{"formula": "BaTiO3/KNb0.5Ta0.5O3 heterojunction, pseudomorphic on BaTiO3(001)", "xc": "a dielectric-dependent hybrid+SOC", "VBO (BaTiO3 − KNb0.5Ta0.5O3) [eV]": 0.232, "calculated band gap E_g of BaTiO3 [eV]": 3.187, "calculated band gap E_g of KNb0.5Ta0.5O3 [eV]": 3.287}
{"formula": "GaSb0.375P0.625/Sn0.03125Ge0.96875 heterojunction, pseudomorphic on Ge(110)", "xc": "HSE06+SOC", "VBO (GaSb0.375P0.625 − Sn0.03125Ge0.96875) [eV]": -0.389, "calculated band gap E_g of Sn0.03125Ge0.96875 [eV]": 0.579}
{"formula": "β-In0.5Al0.5GaO3/β-In0.25Al0.75GaO3 heterojunction, pseudomorphic on β-In0.25Al0.75GaO3(010)", "xc": "a dielectric-dependent hybrid+SOC", "remark": "this method failed a lab check: barrier for holes", "VBO (β-In0.5Al0.5GaO3 − β-In0.25Al0.75GaO3) [eV]": 0.212}
{"formula": "β-Ga2O3/β-AlGaO3 heterojunction, pseudomorphic on β-AlGaO3(010)", "xc": "a dielectric-dependent hybrid+SOC", "remark": "this method failed a lab check: barrier for holes", "VBO (β-Ga2O3 − β-AlGaO3) [eV]": 0.0182}
{"formula": "Al0.1875Ga0.8125As0.375Sb0.625/In0.625Al0.375As0.875Sb0.125 heterojunction, pseudomorphic on InP(110)", "xc": "HSE06+SOC", "VBO (Al0.1875Ga0.8125As0.375Sb0.625 − In0.625Al0.375As0.875Sb0.125) [eV]": 0.376, "calculated band gap E_g of In0.625Al0.375As0.875Sb0.125 [eV]": 0.939}
{"formula": "NaTaO3/Pb0.5Ba0.5TiO3 heterojunction, pseudomorphic on NaTaO3(001)", "xc": "a dielectric-dependent hybrid+SOC", "VBO (NaTaO3 − Pb0.5Ba0.5TiO3) [eV]": -1.463, "calculated band gap E_g of NaTaO3 [eV]": 4.481, "calculated band gap E_g of Pb0.5Ba0.5TiO3 [eV]": 2.417}
{"formula": "BaZr0.25Sn0.75O3/SrZrO3 on SrZrO3(001)", "xc": "a dielectric-dependent hybrid+SOC", "VBO (BaZr0.25Sn0.75O3 − SrZrO3) [eV]": -0.0303, "calculated band gap E_g of BaZr0.25Sn0.75O3 [eV]": 4.80, "calculated band gap E_g of SrZrO3 [eV]": 5.93}
{"formula": "InAs/In0.25Al0.75As0.5625Sb0.4375 heterojunction, pseudomorphic on InAs0.5P0.5(001)", "xc": "HSE06+SOC", "VBO (InAs − In0.25Al0.75As0.5625Sb0.4375) [eV]": 0.0373, "calculated band gap E_g of InAs [eV]": 0.315}
{"formula": "GaN/Ga0.5Al0.5N heterojunction, pseudomorphic on ZnO(10−10)", "xc": "HSE06+SOC", "remark": "this method failed a lab check: barrier for holes", "VBO (GaN − Ga0.5Al0.5N) [eV]": 0.262}